- Al1 O8 Pt3 in #166: r²SCAN+rVV10 energy above hull (E_hull) 162 meV per atom, cohesive energy (E_coh) 4.79 eV per atom, DOS at EF 0.32 per eV per atom, γ_band 9.0 mJ/(mol K²), density 8.99 g/cm³, formation energy with SOC -1.072 eV per atom
- Cu1 Zn8 Zr3 in #160: r²SCAN energy above hull (E_hull) 84 meV per atom, cohesive energy (E_coh) 2.96 eV per atom, DOS at EF 0.36 per eV per atom, γ_band 10.3 mJ/(mol K²), density 7.52 g/cm³
- Al1 Cr2 Mn3 in #123: r²SCAN energy above hull (E_hull) 44 meV per atom, cohesive energy (E_coh) 3.46 eV per atom, DOS at EF 0.65 per eV per atom, γ_band 9.24 mJ/(mol K²), density 5.75 g/cm³
- Mn1 Sb5 Ti10 in #97: r²SCAN energy above hull (E_hull) 0.0 meV per atom, cohesive energy (E_coh) 4.46 eV per atom, DOS at EF 0.73 per eV per atom, γ_band 27.4 mJ/(mol K²), density 6.55 g/cm³, formation energy with SOC -0.530 eV per atom
- amorphous germanium-selenium-sulfur (22 at.% Ge, 13 at.% Se and 65 at.% S): r²SCAN+rVV10 (remark: a learned potential made the glass) vibrational entropy at 300 K 3.96 k_B per atom, vibrational zero-point energy 40.8 meV per atom
- C1 Rh3 Yb1 in #221: r²SCAN energy above hull (E_hull) 0.0 meV per atom, cohesive energy (E_coh) 5.63 eV per atom, DOS at EF 1.44 per eV per atom, γ_band 16.95 mJ/(mol K²), density 11.62 g/cm³
- Ba1 Co1 O7 P2 in #2: r²SCAN+U CV at 50 K 37 J/(mol K), CV at 100 K 86 J/(mol K), CV at 200 K 146 J/(mol K), CV at 298 K 184 J/(mol K), CV at 600 K 239 J/(mol K), CV at 1000 K 260 J/(mol K)
- Ag2 Au1 Ba8 Pd1 in #10: r²SCAN energy above hull (E_hull) 29 meV per atom, cohesive energy (E_coh) 2.79 eV per atom, DOS at EF 0.86 per eV per atom, γ_band 24.4 mJ/(mol K²), density 4.53 g/cm³, formation energy with SOC -0.321 eV per atom